Q: What does HSE06 hybrid DFT give for monoclinic CuBa2As2 in C2/m, monoclinic?
A: The calculated band gap is 0.4 eV.